Calculated properties

derived from DFT (r2SCAN) predicts that Na2Hg2O2(O2) (No. 2) has an Eg (r2SCAN starting point of G0W0) of 0.56 eV.